## Ag2CdSnS4 (Pmn21)
r2SCAN with spin–orbit coupling results
remark: The undoped crystal's own electrons and holes change the coefficient by 10 μV/K or more up to 10¹⁹ per cm³ at 900 K, and the second set's often at heavier doping and lower temperature too. Those values hang on the gap, and on giving electrons and holes the same relaxation time. r2SCAN usually makes a gap too narrow. HSE06 gives these bands a gap of 1.41 eV
S<sub>undoped</sub>(600 K): -472 μV K⁻¹
S<sub>undoped</sub>(900 K): -328 μV K⁻¹

## Ca5P3F (P63/mcm)
r2SCAN with spin–orbit coupling results
S<sub>undoped</sub>(600 K): 636 μV K⁻¹
S<sub>undoped</sub>(900 K): 426 μV K⁻¹

## AlGeSe (R-3m)
HSE06 with spin–orbit coupling results
S<sub>undoped</sub>(600 K): 182 μV K⁻¹
S<sub>undoped</sub>(900 K): 42 μV K⁻¹

## Ba<sub>6</sub>Te<sub>5</sub>Se (C2/m)
r2SCAN with spin–orbit coupling results
intrinsic S(900 K) along the σ<sub>max</sub> axis: -355 μV K⁻¹
S (undoped, second-best conducting axis, 900 K): -348 μV K⁻¹
thermopower S at 900 K (undoped, direction of third-highest electrical conductivity): -322 μV K⁻¹

## IrBi2 (P21/c)
r2SCAN with spin–orbit coupling results
remark: The undoped crystal's own electrons and holes change the coefficient by 10 μV/K or more up to 10²⁰ per cm³ at 300 K, up to 10²⁰ at 600 K and up to 10²¹ at 900 K, and the second set's often at heavier doping and lower temperature too. Those values, of which some even have their sign reversed, hang on the overlap, and on giving electrons and holes the same relaxation time. HSE06 gives these bands a gap of 0.07 eV
thermopower S at 300 K (undoped, direction of third-highest electrical conductivity): 19 μV K⁻¹
thermopower S at 600 K (undoped, direction of third-highest electrical conductivity): 37 μV K⁻¹
thermopower S at 900 K (undoped, direction of third-highest electrical conductivity): 25 μV K⁻¹

## Ir<sub>6</sub>Sn<sub>5</sub>B<sub>2</sub> (P-62m)
r2SCAN with spin–orbit coupling results
remark: The undoped crystal's own electrons and holes change the coefficient by 10 μV/K or more up to 10²¹ per cm³ at 300 K, up to 10²¹ at 600 K and up to 10²¹ at 900 K, and the second set's often at heavier doping and lower temperature too. Those values, of which some even have their sign reversed, hang on the overlap, and on giving electrons and holes the same relaxation time. r2SCAN can close a real gap. HSE06 gives these bands no gap
S<sub>undoped</sub>(300 K): -4 μV K⁻¹
S<sub>undoped</sub>(600 K): 1 μV K⁻¹
S<sub>undoped</sub>(900 K): 6 μV K⁻¹

## 1T-tin diselenide (P-3m1)
r2SCAN with spin–orbit coupling results
remark: The undoped crystal's own electrons and holes change the coefficient by 10 μV/K or more up to 10¹⁸ per cm³ at 600 K and up to 10¹⁹ at 900 K, and the second set's often at heavier doping and lower temperature too. Those values, of which some even have their sign reversed, hang on the gap, and on giving electrons and holes the same relaxation time. r2SCAN usually makes a gap too narrow. HSE06 gives these bands a gap of 1.21 eV
S<sub>undoped</sub>(600 K): -400 μV K⁻¹
S<sub>undoped</sub>(900 K): -297 μV K⁻¹

## MgAgAs-type ErNiSb
hybrid DFT (HSE06) results
S<sub>undoped</sub>(300 K): 228 μV K⁻¹
S<sub>undoped</sub>(600 K): 101 μV K⁻¹
S<sub>undoped</sub>(900 K): 56 μV K⁻¹

## BaPd(SO4)2 (C2/m)
r2SCAN with spin–orbit coupling results
remark: The undoped crystal's own electrons and holes change the coefficient by 10 μV/K or more up to 10¹⁸ per cm³ at 900 K, and the second set's often at heavier doping and lower temperature too. Those values hang on the gap, and on giving electrons and holes the same relaxation time. r2SCAN usually makes a gap too narrow. HSE06 gives these bands a gap of 3.32 eV; The holes are so heavy that they may hop rather than move in bands, which the calculation assumes
S<sub>undoped</sub>(900 K): -496 μV K⁻¹

## ordered Mg<sub>0.125</sub>Zn<sub>0.875</sub>O (Cm)
r2SCAN with spin–orbit coupling results
intrinsic S(900 K) along the σ<sub>max</sub> axis: -666 μV K⁻¹
S (undoped, second-best conducting axis, 900 K): -675 μV K⁻¹
thermopower S at 900 K (undoped, direction of third-highest electrical conductivity): -724 μV K⁻¹

## Hg<sub>2</sub>SnSe<sub>4</sub> (I-4)
r2SCAN with spin–orbit coupling results
remark: The undoped crystal's own electrons and holes change the coefficient by 10 μV/K or more up to 10¹⁸ per cm³ at 600 K and up to 10¹⁹ at 900 K, and the second set's often at heavier doping and lower temperature too. Those values, of which some even have their sign reversed, hang on the gap, and on giving electrons and holes the same relaxation time. r2SCAN usually makes a gap too narrow. HSE06 gives these bands a gap of 0.91 eV
Seebeck coefficient along a at zero doping and T = 300 K: -615 μV K⁻¹
Seebeck coefficient along a at zero doping and T = 600 K: -330 μV K⁻¹
Seebeck coefficient along a at zero doping and T = 900 K: -219 μV K⁻¹
Seebeck coefficient S<sub>c</sub> of the undoped material at 300 K: -660 μV K⁻¹
Seebeck coefficient S<sub>c</sub> of the undoped material at 600 K: -326 μV K⁻¹
Seebeck coefficient S<sub>c</sub> of the undoped material at 900 K: -214 μV K⁻¹

## BaSrMgBi<sub>2</sub> (Cmc2<sub>1</sub>)
HSE06 with spin–orbit coupling results
Seebeck coefficient S<sub>c</sub> of the undoped material at 300 K: 448 μV K⁻¹
Seebeck coefficient S<sub>c</sub> of the undoped material at 600 K: 217 μV K⁻¹
Seebeck coefficient S<sub>c</sub> of the undoped material at 900 K: 137 μV K⁻¹